Calculations on MgCu2Ga3 in Immm, no. 71 with r2SCAN yield a spectral reflectance R(λ) at 450 nm of 73 %, a spectral reflectance R(λ) at 550 nm of 75 %, a spectral reflectance R(λ) at 633 nm of 77 % and a spectral reflectance R(λ) at 650 nm of 77 %.

With r2SCAN, we obtain for LiBaSb in P63/mmc, no. 194 a computed E_g of 1.10 eV.

Calculations on GaO in Pbca, no. 61 (spin-unpolarized) with r2SCAN yield a ΔE_f of -1.77 eV per atom.

Calculations on ZrTeSeS in P21/m, no. 11 with r2SCAN+rVV10 yield a Zr 4d contribution to N(E_F) in states per eV per Zr atom of 0.055, a Te 5s contribution to N(E_F) in states per eV per Te atom of 0.001, a Te 5p contribution to N(E_F) in states per eV per Te atom of 0.12, a Se 4p contribution to N(E_F) in states per eV per Se atom of 0.025 and a S 3p contribution to N(E_F) in states per eV per S atom of 0.011.

Calculations on Na2Cu5Si4O14 in P-1, no. 2 with r2SCAN+U+rVV10 (remark: the magnetic order is undecided) yield a maximum local magnetic moment of 0.73 Bohr magnetons, a net magnetization of 0.12 T and an energy of the lowest non-ferromagnetic order relative to the ferromagnetic state of -6.7 meV per magnetic atom.

With r2SCAN, we obtain for tetragonal TiRh (+2% biaxial strain parallel to (001)) a computed E_g of 0.00 eV. Measurements on unstrained TiRh (phase not stated) find a band gap of 0 eV (a metal, no gap).

Calculations on pyrite-type PdN2 (600 K) with r2SCAN yield a median free path of the heat carriers of 14 nm, a median velocity of the phonons responsible for heat conduction of 2.5 km/s and a median phonon scattering time for heat-carrying modes of 4.8 ps.

With r2SCAN, we obtain for TiWAs2 in Imm2, no. 44 an average volume per atom of 16.4 Å³ per atom.

With r2SCAN, we obtain for SmCuP2 in I4/mmm, no. 139 a Sm 5d contribution to N(E_F) in states per eV per Sm atom of 0.13, a Cu 3d contribution to N(E_F) in states per eV per Cu atom of 0.10 and a P 3p contribution to N(E_F) in states per eV per P atom of 0.23.

With r2SCAN, we obtain for SrPt2Si in P6222, no. 180 an intrinsic resistivity at 300 K of 62.0 micro-ohm cm.

With r2SCAN+rVV10, we obtain for Th2OsI2 in R-3m, no. 166 an interband part of Im ε(ω) at a photon energy of 0.5 eV of 39, an interband part of Im ε(ω) at a photon energy of 0.75 eV of 20, an interband part of Im ε(ω) at a photon energy of 1 eV of 5.5, an interband part of Im ε(ω) at a photon energy of 1.25 eV of 2.4, an interband part of Im ε(ω) at a photon energy of 1.5 eV of 3.0 and an interband part of Im ε(ω) at a photon energy of 2 eV of 4.7.

With r2SCAN, we obtain for a random substitutional alloy of Zr0.233Y0.767Si in Cmcm, no. 63 a mixing energy per atom (ΔE_mix) of 38.1 meV atom⁻¹, an enthalpic interaction parameter of 0.426 eV per shared site, a calculated density of 4.72 g/cm^3 and an excess volume relative to Vegard's law of -0.3 %.